Computed values

DFT-PBEsol run on Na2MnN2 [P-3m1] finished: cell volume V (Z = 1) = 66.91 Å³
r2SCAN+D3(BJ) run on ordered W0.5Mo0.5SSe [No. 6] finished: unit cell volume = 231.3 Å³, number of atoms in the cell = 12, volume per atom = 19.27 Å³
DFT (r2SCAN) run on La3MgPd8 [No. 160] finished: unit cell volume (hexagonal axes, 36 atoms) = 696.6 Å³, volume per atom = 19.35 Å³
PET-OMat-S (machine-learned potential) run on RuFe3Zn4 [P4/mmm] finished: unit-cell volume = 104.9 Å³, number of atoms in the cell = 8